Calculated properties

formula & symmetry & method & result \\
\hline
ScAlNb2O8 & Cm, #8 & MACE-MPA-0 (machine-learned potential) & cell volume V 319.1 Å³; number of atoms in the cell 24; volume per atom 13.30 Å³ \\
CdSnO2 & P4mm, #99 & MACE-MPA-0+D3(BJ) (machine-learned potential) & conventional cell volume (Z = 1) 64.23 Å³ \\